DFT results

With r²SCAN, we obtain for Ag4BaMg8 (I4/mmm) a principal EFG component Vzz at the Ba site of 4.34 ×10²¹ V/m², a ηQ(Ba) of 0.00, a modulus of the barium nuclear quadrupole coupling e²Qq/h of 24.8 MHz, a max. NQR freq. (Ba) of 12.4 MHz, a principal EFG component Vzz at the Ag site of -4.13 ×10²¹ V/m² and a ηQ(Ag) of 0.26. With r²SCAN, we obtain for Ag2Al2CaCu (Cmmm) a principal EFG component Vzz at the Ca site of -1.02 ×10²¹ V/m², a ηQ(Ca) of 0.86, a modulus of the calcium nuclear quadrupole coupling e²Qq/h of 1.00 MHz, a max. NQR freq. (Ca) of 0.198 MHz, a principal EFG component Vzz at the Cu site of 0.33 ×10²¹ V/m² and a ηQ(Cu) of 0.84. Calculations on Cs2RhAgH6 (P-3m1) with r²SCAN yield a principal EFG component Vzz at the Ag site of -20.9 ×10²¹ V/m², a ηQ(Ag) of 0.00, a principal EFG component Vzz at the H site of 0.99 ×10²¹ V/m², a ηQ(H) of 0.07, a modulus of the hydrogen nuclear quadrupole coupling e²Qq/h of 0.068 MHz and a max. NQR freq. (H) of 0.052 MHz. Calculations on Fr2Na3I5 (C2/m) with r²SCAN+rVV10 yield a principal EFG component Vzz at the Fr site of -5.00 ×10²¹ V/m² and a ηQ(Fr) of 0.15.